crystal	symmetry	case	functional	remark	result
Fe₉Ga₇O₂₄	P1, triclinic	(011̄) surface	r2SCAN+U	may be polar	surface energy 1.16 J/m²
Ta₄AlC₃(0001) on a Bi₂Al₄O₉(100) substrate	-	-	r2SCAN+rVV10	this method failed a lab check: work of separation	work of separation 0.51 J/m²
bismuth orthotantalate	Cm, monoclinic	-	r2SCAN shifted to the HSE06 gap	-	refractive index at long wavelengths 2.14; electronic permittivity 4.57; refractive index at 589 nm 2.20; birefringence at long wavelengths 0.040; birefringence at 589 nm 0.045; Abbe number 26
V₂Zr₂Se₇Te	Pm, monoclinic	in the unit cell of Hf₂Zr₂Se₇Te	vdW-DF2	-	theoretical band gap 0.00 eV
TiP₂O₆F₂	P3̄m1, trigonal	-	r2SCAN+rVV10	-	formation energy -2.83 eV per atom
Fe₂Pd₄CuPt	Cmmm, orthorhombic	P = 12 GPa	PBEsol+DMFT	-	largest lasting moment of a d shell in the paramagnet 2.933 μB; largest instantaneous moment of a d shell 3.048 μB
NH₄CN₇	P2₁, monoclinic	-	r2SCAN+rVV10	-	mean on site force constant (C) 823 N/m; mean on site force constant (H) 248 N/m; mean on site force constant (N) 701 N/m
vanadium(IV) oxide	P2₁/c, monoclinic	-	r2SCAN+U	-	mean Bader charge (V) 2.23 e; mean Bader charge (O) -1.11 e